First-principles data

Y3SbS2 (space group P-3m1, trigonal) was studied in r²SCAN, where its real dielectric function ε1(633 nm) equals -2.3 and its absorptive part ε2 of the complex permittivity for 633 nm light equals 7.4.
Within r²SCAN, BaRuZn2Ge (space group P4/mmm, tetragonal) is found to have a real dielectric function ε1(633 nm) of 12 and an absorptive part ε2 of the complex permittivity for 633 nm light of 11.
VFeRuZn (space group F-43m) was studied in r²SCAN, where its real dielectric function ε1(633 nm) equals 3.7 and its absorptive part ε2 of the complex permittivity for 633 nm light equals 34.
YCu4As2 (space group P42/mnm, tetragonal) was studied in r²SCAN, where its real dielectric function ε1(633 nm) equals 11 and its absorptive part ε2 of the complex permittivity for 633 nm light equals 17.
Cr3Mn (space group P4/mmm, tetragonal) was studied in r²SCAN, where its real dielectric function ε1(633 nm) equals 7.3 and its absorptive part ε2 of the complex permittivity for 633 nm light equals 15.
Y4Ag3 (space group I4/mmm, tetragonal) was studied in r²SCAN, where its real dielectric function ε1(633 nm) equals 0.87 and its absorptive part ε2 of the complex permittivity for 633 nm light equals 14.
Ca3Ga4Ge4 (space group Immm, orthorhombic) was studied in r²SCAN, where its real dielectric function ε1(633 nm) equals -4.0 and its absorptive part ε2 of the complex permittivity for 633 nm light equals 29.
Within r²SCAN, La3Cu4P4F2 (space group I4/mmm, tetragonal) is found to have a real dielectric function ε1(633 nm) of 11 and an absorptive part ε2 of the complex permittivity for 633 nm light of 15.
Y2Ag2Sn (space group P4/mbm, tetragonal) was studied in r²SCAN, where its real dielectric function ε1(633 nm) equals 3.5 and its absorptive part ε2 of the complex permittivity for 633 nm light equals 18.
CaYNi2Al4 (space group Amm2, orthorhombic) was studied in r²SCAN, where its real dielectric function ε1(633 nm) equals 0.43 and its absorptive part ε2 of the complex permittivity for 633 nm light equals 16.
Ca2CuIrN2 (space group Pmmm) was studied in r²SCAN, where its real dielectric function ε1(633 nm) equals 2.0 and its absorptive part ε2 of the complex permittivity for 633 nm light equals 4.0.
Sc6Se2S3 (space group C2/m, monoclinic) was studied in r²SCAN, where its real dielectric function ε1(633 nm) equals -6.9 and its absorptive part ε2 of the complex permittivity for 633 nm light equals 13.
TiRuPtGa (space group I-4m2, tetragonal) was studied in r²SCAN, where its real dielectric function ε1(633 nm) equals 17 and its absorptive part ε2 of the complex permittivity for 633 nm light equals 25.
Within r²SCAN, TiNbCu (space group P4/nmm, tetragonal) is found to have a real dielectric function ε1(633 nm) of -5.6 and an absorptive part ε2 of the complex permittivity for 633 nm light of 27.
Ta2VPtN (space group P4/mmm, tetragonal) was studied in r²SCAN, where its real dielectric function ε1(633 nm) equals 6.8 and its absorptive part ε2 of the complex permittivity for 633 nm light equals 22.
AgAu6Al2 (space group C2/m, monoclinic) was studied in r²SCAN, where its real dielectric function ε1(633 nm) equals -22 and its absorptive part ε2 of the complex permittivity for 633 nm light equals 15.
Sc5Au4Sn (space group P4/mmm) was studied in r²SCAN, where its real dielectric function ε1(633 nm) equals -2.8 and its absorptive part ε2 of the complex permittivity for 633 nm light equals 11.
Within r²SCAN, RhPdCu (space group P4/nmm, tetragonal) is found to have a real dielectric function ε1(633 nm) of -18 and an absorptive part ε2 of the complex permittivity for 633 nm light of 23.
La4Mg3Ni2 (space group P2/m, monoclinic) was studied in r²SCAN, where its real dielectric function ε1(633 nm) equals -5.2 and its absorptive part ε2 of the complex permittivity for 633 nm light equals 19.
HfTaV2Ge2 (space group P4mm) was studied in r²SCAN, where its real dielectric function ε1(633 nm) equals 3.0 and its absorptive part ε2 of the complex permittivity for 633 nm light equals 23.
Within r²SCAN, Sc5TiIr6 (space group Immm) is found to have a real dielectric function ε1(633 nm) of -4.3 and an absorptive part ε2 of the complex permittivity for 633 nm light of 15.
Within r²SCAN, Cr2SiB2 (space group Cmmm, orthorhombic) is found to have a real dielectric function ε1(633 nm) of 13 and an absorptive part ε2 of the complex permittivity for 633 nm light of 33.
HfTiMoAu (space group P4mm, tetragonal) was studied in r²SCAN, where its real dielectric function ε1(633 nm) equals 8.5 and its absorptive part ε2 of the complex permittivity for 633 nm light equals 22.
YMg2Au8 (space group C2/m, monoclinic) was studied in r²SCAN, where its real dielectric function ε1(633 nm) equals -15 and its absorptive part ε2 of the complex permittivity for 633 nm light equals 20.